lanthanum cobalt nitride (LaCoN₃) [P2₁/c], temperature: 300 by HSE06 → share of the heat-carrying phonons' scattering that is by four-phonon collisions at 300 K by the Boltzmann equation in HSE06 9.4 %, free path beyond which half of the heat is carried at 300 K by the Boltzmann equation in HSE06 16.6 nm
Ba₆Gd₂Te₃O₁₈ [R3̄m], temperature: 300 by HSE06 → share of the heat-carrying phonons' scattering that is by four-phonon collisions at 300 K by the Boltzmann equation in HSE06 26.1 %, free path beyond which half of the heat is carried at 300 K by the Boltzmann equation in HSE06 1.9 nm